Computed values

| formula | space group | functional | result |
|---|---|---|---|
| Ba3BPO3 | P6_3/mmc | LDA | cell volume V 338.2 Å³; number of formula units Z 2 |
| SnGe2O6 | Ima2 | GGA-PBEsol | cell volume (Z = 4) 525.2 Å³ |
| InSnSb | P6_3mc | r²SCAN | unit-cell volume (Z = 2) 178.6 Å³ |
| Co3Ni2Si10 | C2/m | GGA-PBE | unit cell volume (30 atoms) 388.3 Å³ |
| C20F18N4 | P-1 | BEEF-vdW | unit cell volume (Z = 1) 528.7 Å³ |
| LaAlLu2O6 | Amm2 | GGA-PBE | volume of the conventional unit cell (Z = 2) 262.1 Å³ |
| Ba3ZrTi2O9 | Pmm2 | SevenNet-l3i5 (machine-learned potential) | unit cell volume 212.5 Å³; number of formula units Z 1 |
| SrSc8In23 | P4/mmm | r²SCAN | volume of the conventional unit cell 743.7 Å³; number of atoms in the cell 32; volume per atom 23.24 Å³ |
| In6Se7 | P2_1/m | r²SCAN | unit-cell volume 686.7 Å³; number of atoms in the cell 26 |
| Y3Ru2Ni | P4/mmm | r²SCAN | cell volume 116.4 Å³; number of formula units Z 1 |
| zirconium(IV) sulfide | R-3m | rev-vdW-DF2 | cell volume (hexagonal axes, 9 atoms) 207.2 Å³ |
| CoCuSn6 | R-3 | optPBE-vdW | cell volume V (hexagonal axes) 582.2 Å³; number of formula units Z 3 |
| TiNbMo2 | C2/m | GGA-PBEsol | unit cell volume 126.7 Å³; number of formula units Z 2 |
| CdAl4Sb4S | R3m | r2SCAN+rVV10 | volume of the conventional unit cell (hexagonal axes) 850.8 Å³; number of atoms in the cell 30 |
| TiCuAl4 | I4/mmm | GGA-PBEsol | unit cell volume 350.2 Å³; number of formula units Z 4 |
| CeIrCoO6 | P312 | r²SCAN | cell volume (9 atoms) 106.7 Å³ |
| TiTaAl6 | C2/m | PET-OMat-S (machine-learned potential) | cell volume 254.6 Å³; number of formula units Z 2 |
| Mg2Cd2SeS3 | Cm | PET-OMAD-S (machine-learned potential) | unit-cell volume (16 atoms) 391.7 Å³ |
| SnGeSi4N8 | Pm | GGA-PBEsol | unit cell volume 162.6 Å³; number of formula units Z 1 |
| WPt | Pmma | LAK | unit-cell volume (4 atoms) 62.12 Å³; volume per atom 15.53 Å³ |
| Ag6GeSO8 | I4_1/amd | r²SCAN | conventional cell volume (Z = 4) 890.8 Å³ |
| FeTaP2Cl2 | P-6m2 | PBE+D3(BJ) | conventional cell volume (Z = 1) 99.60 Å³; volume per atom 16.60 Å³ |
| YAcN2 | Pna2_1 | r2SCANh | conventional cell volume (Z = 4) 336.8 Å³ |
| Tl6WO12 | R-3 | PET-OMAD-S (machine-learned potential) | volume of the conventional unit cell (hexagonal axes) 774.6 Å³; number of formula units Z 3 |
| Bi3MgO6 | R-3 | r²SCAN | unit cell volume (hexagonal axes, 60 atoms) 910.2 Å³ |
| MgCd2ZnS4 | P-42m | AM05 | conventional cell volume 183.1 Å³; number of formula units Z 1; volume per atom 22.89 Å³ |
| D022 TiAl3 | I4/mmm | r²SCAN | unit-cell volume 125.2 Å³; number of atoms in the cell 8 |
| BiTe3 | R-3m | optB86b-vdW | unit cell volume (hexagonal axes, Z = 6) 815.8 Å³ |
| Zr2V | P-6m2 | GGA-PBEsol | volume of the unit cell (3 atoms) 57.72 Å³ |
| LiHg3Ga3Bi | P4mm | WC | cell volume V (8 atoms) 165.0 Å³ |
| orthorhombic zinc silicon nitride | - | r²SCAN | volume of the unit cell (16 atoms) 164.7 Å³; volume per atom 10.29 Å³ |
| Y2AgIn2 | P6_3/mmc | r²SCAN | unit cell volume (10 atoms) 261.9 Å³ |